Within r2SCAN, Ni<sub>3</sub>PtCu intermetallic [C2/m, No. 12] is found to have a mean Bader atomic volume of nickel of 10.6 Å³, a mean Bader atomic volume of platinum of 16.6 Å³ and a mean Bader atomic volume of copper of 10.8 Å³.
Within r²SCAN with HSE06 band edges, the As<sub>Si</sub> defect in titanium iron ruthenium silicide (TiFeRuSi) [F-43m, No. 216] (in the growth limit that most favours this defect) is found to have a formation energy at the VBM for charge state +1 of 0.96 eV and a formation energy at the VBM for charge state 0 of 2.33 eV.